First-principles data

Crystal & Space group & Method & min. optical phonon freq. at Γ (imag. as negative) [cm⁻¹] & α$_{V}$/3 (300 K) [×10⁻⁶ K⁻¹] & Grüneisen parameter at 300 K & C$_{p}$(300 K) [J/(mol K)] & 298.15 K entropy [J/(mol K)] \\
\hline
half-Heusler LiMgN & - & PET-OMAD-S (machine-learned potential) & 440.8 & 13.37 & 1.378 & 55.59 & 42.09 \\
ZrIrSi & Pnma & DFT-r2SCAN & 92.30 & 7.121 & 1.953 & 69.42 & 87.75 \\
MgLaYAl & F$\bar{4}$3m & DFT-PBEsol & 140.4 & 12.27 & 1.210 & 98.04 & 147.20 \\
InAlO$_{3}$ & R3c & DFT-r2SCAN & 150.4 & 5.359 & 1.008 & 90.40 & 77.10 \\